{"formula": "YNbO4", "sg": "Imm2", "xc": "DFT-PBE", "cell volume V [Å³]": 266.7, "number of atoms in the cell": 12}